Computed values

orthorhombic Zn2ZrO4 in Imma | SevenNet-0 (machine-learned potential) | volume: 12.3 Å³ per atom
MgTi2Ir2CuAl2 in P-4m2 | DFT (r2SCAN) | mean Bader basin volume (Mg): 5.2 Å³ | mean Bader basin volume (Ti): 9.9 Å³ | mean Bader basin volume (Ir): 30.9 Å³ | mean Bader basin volume (Cu): 14.1 Å³ | mean Bader basin volume (Al): 7.4 Å³
triclinic BaTaV2O8 in P1 | r2SCAN+U | elastic constant (C11): 106 GPa | elastic constant (C12): 61.9 GPa | elastic constant (C13): 27.3 GPa | elastic constant (C22): 119 GPa | elastic constant (C23): 33.1 GPa | elastic constant (C33): 92.5 GPa
CaRhAs in P213 | DFT (PBEsol) | density of states within about 0.4 eV of the Fermi level: 0.348 states/eV per atom
Ca2Pd3Pt in R-3m | DFT (r2SCAN) | elastic constant (C11): 176 GPa | elastic constant (C12): 84.0 GPa | elastic constant (C13): 78.7 GPa | elastic constant (C33): 201 GPa | elastic constant (C44): 43.7 GPa | elastic constant (C14): 10.9 GPa
hexagonal TaW2VP4 in P-6m2 | DFT (PBEsol) | bulk modulus: 228 GPa
monoclinic Y8IrAu2 in C2/m | DFT (r2SCAN) | nearest neighbours (Y–Au): 2.85 Å | nearest neighbours (Y–Ir): 2.92 Å
YCo2Ge2 in I4/mmm | DFT (r2SCAN) | field gradient Vzz (Ge): 8.07 ×10²¹ V/m² | field gradient's asymmetry (Ge): 0.07 | quadrupole coupling size (Ge): 38.3 MHz | highest NQR line (Ge): 6.37 MHz